Computed values

compound, space group, method, remark, result
CsHI2, I4/mcm, SevenNet-0 (machine-learned potential), -, lowest optical phonon at the zone centre (negative if imaginary) -799.3 cm⁻¹
Ti5BSb3, P63/mcm, r²SCAN, "metallic, and in good metals electrons carry most of the heat", bulk over shear modulus 1.49; longitudinal sound speed 5.94 km/s; transverse sound speed 3.53 km/s; mean sound speed 3.91 km/s; Debye temperature 455 K; minimum lattice thermal conductivity 1.1 W/(m K)
C26H22CuN4O10, P-1, r2SCAN+rVV10, -, "electrons per atom (filled shells, C 2p) 2.7; band centre from the valence band top (filled shells, C 2p) -5.65 eV; electrons per atom (filled shells, O 2p) 4.6; band centre from the valence band top (filled shells, O 2p) -4.19 eV"
hexagonal Zn₃Pt₂Ba, "P6/mmm, hexagonal", r²SCAN, -, states at the Fermi level 0.33 per eV per atom